Calculated properties

1. tetragonal Mg2VRh5B2 (space group P4/mbm), (310) facet: DFT-r2SCAN surface energy per unit area 2.16 J/m2